Calculated properties

Within DFT-r2SCAN, Y2Ir5Ga4 (space group Fmmm) is found to have an Im ε_inter at ħω = 3 eV of 10 and an Im ε_inter at ħω = 5 eV of 7.4.